We ran HSE06 hybrid DFT on La₂MnSn (space group R3m) (remark: not the ground state) and found that its total moment μ_tot is 3.12 μB per formula unit.

We ran r²SCAN+rVV10 on LiScGeO₄ (space group Pnma) and found that its total moment μ_tot is 0.00 μB per formula unit.